Calculated properties

At the r2SCAN meta-GGA level, CaB2S4 in Cc shows a gap slope with pressure of -50.8 meV/GPa, a calculated gap slope with log volume of 1.84 eV, a calculated least direct gap slope with log volume of 1.58 eV and a hydrostatic bulk modulus of 36.2 GPa.
According to r2SCAN+U+rVV10, Fe2Ca3O5Cl2 in No. 139 has a field gradient Vzz (Fe) of 6.80 ×10²¹ V/m², a field gradient's asymmetry (Fe) of 0.00, a field gradient Vzz (Cl) of 0.85 ×10²¹ V/m², a field gradient's asymmetry (Cl) of 0.00, a quadrupole coupling size (Cl) of 1.68 MHz and a highest NQR line (Cl) of 0.838 MHz.